Computed values

Fe₃GaN in Pm-3m, no. 221 / r2SCAN / softest optical mode frequency at q = 0 (negative if unstable) 175.4 cm-1 / coefficient of linear expansion at 300 K averaged over the three principal axes 8.528 ppm/°C / mean Gruneisen parameter ⟨γ⟩ (300 K) 2.025 / Cp(300 K) 107.50 J/(mol K) / entropy at 298.15 K 123.40 J/(mol K)